First-principles data

monolayer ZrNBr stacked on monolayer CdPSe3 was studied in HSE06 with r2SCAN's spin-orbit shift, where its computed band gap of CdPSe3 equals 2.37 eV and its computed band gap of ZrNBr equals 2.58 eV.